First-principles data

Measurements on RbIO4 (I41/a) find a density of 3.918 g/cm³ (289 K). scheelite-type rubidium periodate was studied in DFT (r2SCAN), where its density equals 4.02 g/cm³ and its cohesive energy equals 2.98 eV/atom.